Simulation summary

OFR2 predicts that Au5Cu in P-62m has a unit cell volume of 98.13 Å³ and a number of formula units Z of 1.

DFT-PBEsol predicts that Cd3Pt6CoNi2 in C2/m has a unit-cell volume (Z = 2) of 355.1 Å³.

rVV10 gives C13H10N4Te5 in C2 a conventional cell volume (64 atoms) of 945.8 Å³.

PET-OMat-S (machine-learned potential) gives HfZrN in P3m1 a unit cell volume of 47.96 Å³, a number of atoms in the cell of 3 and a volume per atom of 15.99 Å³.

DFT-PBEsol gives HfTa2B2C2 in P-6m2 a cell volume of 145.9 Å³ and a number of atoms in the cell of 14.

DFT-r2SCAN predicts that HfN in P63/mmc has a volume of the unit cell of 46.44 Å³ and a number of atoms in the cell of 4.

DFT-r2SCAN gives BaPd3H6 in R3 a conventional cell volume (hexagonal axes, 30 atoms) of 360.9 Å³.

optB88-vdW gives NbPt3 in Pm-3m a volume of the unit cell (4 atoms) of 64.23 Å³ and a volume per atom of 16.06 Å³.

SevenNet-0 (machine-learned potential) gives cubic TiS2 in Fd-3m a cell volume V (Z = 16) of 945.7 Å³.

DFT-r2SCAN predicts that LiVF6 in C2/m has a conventional cell volume (Z = 2) of 202.4 Å³.

HSE12 gives LaFe2Zn2C in P4/mmm (remark: doubtful) a conventional cell volume (Z = 1) of 95.36 Å³.

rVV10 predicts that W2HfMoS8 in P3m1 has a unit-cell volume (12 atoms) of 233.6 Å³.